Computed values

r²SCAN+U+rVV10 gives InV2Cl6 in P-31m an In-site V_zz of -0.46 ×10²¹ V/m², an asymmetry parameter η of the In EFG tensor of 0.00, an absolute value of the nuclear quadrupole coupling constant of indium of 8.54 MHz, a highest zero-field quadrupole resonance frequency of the In nuclei of 1.42 MHz, a V-site V_zz of -0.03 ×10²¹ V/m² and a Cl-site V_zz of -9.01 ×10²¹ V/m².
r2SCAN meta-GGA predicts that Zr2C in Pnma has a C-site V_zz of 0.50 ×10²¹ V/m² and an asymmetry parameter η of the C EFG tensor of 0.08.
r²SCAN+rVV10 predicts that Rb3Sn4Br12 in Im-3 has a Br-site V_zz of 30.3 ×10²¹ V/m², an asymmetry parameter η of the Br EFG tensor of 0.11, an absolute value of the nuclear quadrupole coupling constant of bromine of 226 MHz and a highest zero-field quadrupole resonance frequency of the Br nuclei of 113 MHz.
r2SCAN meta-GGA gives Mn2WAl in P4/mmm a Mn-site V_zz of -2.56 ×10²¹ V/m², an asymmetry parameter η of the Mn EFG tensor of 0.60, an absolute value of the nuclear quadrupole coupling constant of manganese of 20.4 MHz, a highest zero-field quadrupole resonance frequency of the Mn nuclei of 5.77 MHz, an Al-site V_zz of 1.23 ×10²¹ V/m² and an asymmetry parameter η of the Al EFG tensor of 0.00.
r2SCAN meta-GGA predicts that NbMo4 in C2/m has a Nb-site V_zz of 2.09 ×10²¹ V/m², an asymmetry parameter η of the Nb EFG tensor of 0.14, an absolute value of the nuclear quadrupole coupling constant of niobium of 16.2 MHz and a highest zero-field quadrupole resonance frequency of the Nb nuclei of 2.69 MHz.
r2SCAN meta-GGA gives VCoRuRh in Pmmm a Rh-site V_zz of -5.35 ×10²¹ V/m² and an asymmetry parameter η of the Rh EFG tensor of 0.68.
r2SCAN meta-GGA predicts that MnNiPd14 in P4/mmm has a Mn-site V_zz of -0.40 ×10²¹ V/m², an asymmetry parameter η of the Mn EFG tensor of 0.00, an absolute value of the nuclear quadrupole coupling constant of manganese of 3.19 MHz and a highest zero-field quadrupole resonance frequency of the Mn nuclei of 0.958 MHz.
r2SCAN meta-GGA predicts that Y2Ni2Cu in Immm has a Cu-site V_zz of 5.33 ×10²¹ V/m², an asymmetry parameter η of the Cu EFG tensor of 0.57, an absolute value of the nuclear quadrupole coupling constant of copper of 28.4 MHz and a highest zero-field quadrupole resonance frequency of the Cu nuclei of 14.9 MHz.
r2SCAN meta-GGA gives Y4Mg3Cu in P4/mmm a Cu-site V_zz of -0.81 ×10²¹ V/m², an asymmetry parameter η of the Cu EFG tensor of 0.00, an absolute value of the nuclear quadrupole coupling constant of copper of 4.32 MHz and a highest zero-field quadrupole resonance frequency of the Cu nuclei of 2.16 MHz.
r²SCAN+rVV10 predicts that RbLa2AgS4 in Cmcm has a Rb-site V_zz of 1.09 ×10²¹ V/m², an asymmetry parameter η of the Rb EFG tensor of 0.36, an absolute value of the nuclear quadrupole coupling constant of rubidium of 3.53 MHz, a highest zero-field quadrupole resonance frequency of the Rb nuclei of 1.80 MHz, an Ag-site V_zz of -3.18 ×10²¹ V/m² and an asymmetry parameter η of the Ag EFG tensor of 0.52.
r2SCAN meta-GGA gives YCo2In in Pmma an Y-site V_zz of 4.69 ×10²¹ V/m², an asymmetry parameter η of the Y EFG tensor of 0.70, an In-site V_zz of 5.05 ×10²¹ V/m², an asymmetry parameter η of the In EFG tensor of 0.09, an absolute value of the nuclear quadrupole coupling constant of indium of 94.3 MHz and a highest zero-field quadrupole resonance frequency of the In nuclei of 15.7 MHz.
r2SCAN meta-GGA gives La2CoZnIn in P4/mmm a La-site V_zz of 15.4 ×10²¹ V/m², an asymmetry parameter η of the La EFG tensor of 0.58, an absolute value of the nuclear quadrupole coupling constant of lanthanum of 76.9 MHz, a highest zero-field quadrupole resonance frequency of the La nuclei of 15.9 MHz, a Co-site V_zz of -15.4 ×10²¹ V/m² and an asymmetry parameter η of the Co EFG tensor of 0.00.
r2SCAN meta-GGA predicts that rubidium calcium tantalate in P4/mmm has a Rb-site V_zz of 2.07 ×10²¹ V/m², an asymmetry parameter η of the Rb EFG tensor of 0.00, an absolute value of the nuclear quadrupole coupling constant of rubidium of 6.68 MHz, a highest zero-field quadrupole resonance frequency of the Rb nuclei of 3.34 MHz, a Ca-site V_zz of 1.08 ×10²¹ V/m² and an asymmetry parameter η of the Ca EFG tensor of 0.00.
r²SCAN+rVV10 gives Cs2NbNiS4 in Fddd a Cs-site V_zz of -3.69 ×10²¹ V/m², an asymmetry parameter η of the Cs EFG tensor of 0.86, an absolute value of the nuclear quadrupole coupling constant of cesium of 0.306 MHz, a highest zero-field quadrupole resonance frequency of the Cs nuclei of 0.060 MHz, a Ni-site V_zz of -17.2 ×10²¹ V/m² and an asymmetry parameter η of the Ni EFG tensor of 0.17.
r2SCAN meta-GGA gives YCu2Ge2 in I4/mmm a Ge-site V_zz of 5.63 ×10²¹ V/m², an asymmetry parameter η of the Ge EFG tensor of 0.00, an absolute value of the nuclear quadrupole coupling constant of germanium of 26.7 MHz and a highest zero-field quadrupole resonance frequency of the Ge nuclei of 4.45 MHz.
r2SCAN meta-GGA gives La2AgGa3 in Fmmm an Ag-site V_zz of 19.3 ×10²¹ V/m² and an asymmetry parameter η of the Ag EFG tensor of 0.03.